formula & symmetry & theory & unit cell volume [Å³] & number of formula units Z \\
\hline
orthorhombic GaIn$_4$As$_2$Sb$_3$ & Imm2 & GGA-PBEsol & 615.7 & 2 \\